First-principles data

[HSE06] ZnAg₂GeS₃Se [Cm, no. 8]: cell volume = 360.7 Å³, number of formula units Z = 2
[r2SCAN] Rh₂As [Fm3̄m, no. 225]: unit cell volume = 184.3 Å³, number of atoms in the cell = 12, volume per atom = 15.36 Å³
[PET-OMat-S (machine-learned potential)] PbCu₂Se₂Te [Imm2, no. 44]: cell volume V = 318.1 Å³, number of atoms in the cell = 12
[MACE-MPA-0 (machine-learned potential)] Zn₄La [Cmcm, no. 63]: cell volume = 400.6 Å³, number of atoms in the cell = 20
[r2SCAN+rVV10] PuRb₃Sb₂Te₆ [C2/m, no. 12]: conventional cell volume (24 atoms) = 901.0 Å³
[PBEsol] Na₂Sb₂SeS₃ [R3̄m, no. 166]: conventional cell volume (hexagonal axes) = 1111 Å³, number of formula units Z = 6
[LDA] RuMo₁₅W₁₆ [Immm, no. 71]: unit cell volume = 972.2 Å³, number of atoms in the cell = 64
[r2SCAN] AlGa₃As₄ [Amm2, no. 38]: unit-cell volume = 364.6 Å³, number of atoms in the cell = 16
[r2SCAN] Ga₂Pd₃Ni₃ [Pmmm, no. 47]: unit cell volume = 103.7 Å³, number of atoms in the cell = 8, volume per atom = 12.96 Å³
[r2SCAN] W₃TeS₅ [R3m, no. 160]: cell volume V (hexagonal axes, Z = 3) = 544.3 Å³
[r2SCAN] Nb3Mo3PbGe [R3]: cell volume (hexagonal axes) = 408.2 Å³, number of formula units Z = 3
[HSE06] RhEuSi [P4/nmm, no. 129] (remark: doubtful: it relaxed to a cell whose proportions differ from the given one's by over 8%): cell volume (6 atoms) = 135.6 Å³, volume per atom = 22.60 Å³
[LAK] rock-salt GaTe [Fm-3m]: unit cell volume (8 atoms) = 214.5 Å³
[HSE06+D3] FeCN₃H₆S₂ [C2/c, no. 15]: unit-cell volume = 631.8 Å³, number of formula units Z = 4
[r2SCAN] MgCd3Te4 [I-42m]: cell volume V = 557.6 Å³, number of atoms in the cell = 16, volume per atom = 34.85 Å³
[PBEsol] fergusonite lutetium orthoniobate [C2/c, no. 15]: volume of the unit cell = 280.7 Å³, number of atoms in the cell = 24